Computed values

[PBEsol] trigonal MgYAu₂Zn₂ (P-3m1): conventional cell volume = 110.7 Å³, number of atoms in the cell = 6, volume per atom = 18.45 Å³
[r²SCAN] orthorhombic KVWO₆ (Pnma): volume of the conventional unit cell = 506.2 Å³, number of formula units Z = 4